HSE predicts that GaTi2(PO4)3 (R-3c) has a cell volume V (hexagonal axes) of 1409 Å³, a number of formula units Z of 6 and a volume per atom of 13.05 Å³.